KMnHO [I2₁2₁2₁] by r2SCAN+rVV10 -> unit cell volume (Z = 4) 243.5 Å³, volume per atom 15.22 Å³
Ta₂Se₅ [Cmmm] by MACE-MPA-0 (machine-learned potential) -> unit-cell volume 394.1 Å³, number of atoms in the cell 14
MgCdZnTe₃ [P1] by PBEsol -> unit cell volume 380.3 Å³, number of formula units Z 2
Mg3Zn5S7Se [P3m1] by r2SCAN -> volume of the conventional unit cell 337.7 Å³, number of atoms in the cell 16, volume per atom 21.10 Å³
Co₃NiSi₈ [Pm3̄m] by PBEsol -> volume of the unit cell (12 atoms) 150.9 Å³
AuSbTe [C2/c] by r2SCAN+rVV10 -> cell volume (24 atoms) 652.6 Å³, volume per atom 27.19 Å³
Mg2BiBr [Cmcm] by r2SCAN+rVV10 -> unit cell volume (Z = 4) 506.1 Å³
AgCo₂O₄ [P2/m] by r2SCAN -> cell volume V 83.23 Å³, number of formula units Z 1
Cu₂F₅ [P1̄] by r2SCAN -> cell volume 328.4 Å³, number of formula units Z 4, volume per atom 11.73 Å³
zirconium tungstate [C2/c] by r2SCAN -> unit cell volume (44 atoms) 567.1 Å³, volume per atom 12.89 Å³
Nb3Au [Pm-3n] by SevenNet-0 (machine-learned potential) -> unit cell volume 145.4 Å³, number of formula units Z 2, volume per atom 18.17 Å³
Mg₂PtPd [Cmmm] by r2SCAN -> volume of the unit cell (8 atoms) 124.2 Å³